First-principles data

Crystal	Space group	Method	Remark	Thermal expansion coefficient along the c axis at 300 K [10⁻⁶/K]
Al₃NP₂	P3m1	PBEsol	doubtful	-1.408